Computed values

When Au3Co3Mn2 (space group #115) is calculated with DFT-PBEsol, the ΔHf is 0.10 eV atom⁻¹.